According to PBEsol+DMFT, the (110) surface of Ir2CoZn [P4mm] (7.6 Å film) has a γ of 22.920 mJ/(mol K²).

At the r2SCAN level, AsLa<sub>5</sub>Pt<sub>2</sub> [I4/mcm, tetragonal] shows a ΔE<sub>hull</sub> of 86 meV/atom, a cohesion energy of 5.30 eV atom⁻¹, a Fermi-level density of states of 0.70 per eV per atom, an unenhanced Sommerfeld coefficient γ of 13.28 mJ/(mol K²), a ρ<sub>calc</sub> of 8.54 g/cm³ and an E<sub>form</sub> (SOC) of -1.056 eV atom⁻¹.